| crystal | space group | theory | remark | result |
|---|---|---|---|---|
| NaAl7Cr7Sb8TeO48 | Cmm2 | r²SCAN+U | the magnetic order is undecided | magnetic moment 14.00 μB/formula unit |
| monoclinic TiNbP4 | #8 | r2SCAN | - | total magnetic moment 0.00 μB per formula unit |
| tetragonal Ba3Mo2O7 | #139 | HSEsol | - | magnetic moment 0.00 μB per formula unit |
| monoclinic Ba(O2)3 | #15 | r2SCAN | - | total magnetic moment 4.00 μB per formula unit |
| rhombohedral KRhF6 | #148 | r2SCAN | other calculations of this phase find no net moment | net magnetisation per formula unit 2.0 μB |
| orthorhombic Zr2O | #58 | r2SCAN | - | total magnetic moment 0.00 μB/formula unit |
| tetragonal LiSc2Ag | #129 | PBE | - | total magnetic moment 0.4 μB/formula unit |
| cubic La2CdTe4 | #227 | r²SCAN+rVV10 | - | magnetic moment per formula unit 0.00 μB |